Calculated properties

Formula & Space group & Functional & Result \\
\hline
vanadium dioxide (VO$_{2}$) & C2/c & r2SCAN+U & unit cell volume 286.3 Å³; number of atoms in the cell 24 \\
TiPb$_{2}$TaO$_{6}$ & Fm-3m & r2SCAN & unit-cell volume 513.9 Å³; number of atoms in the cell 40; volume per atom 12.85 Å³ \\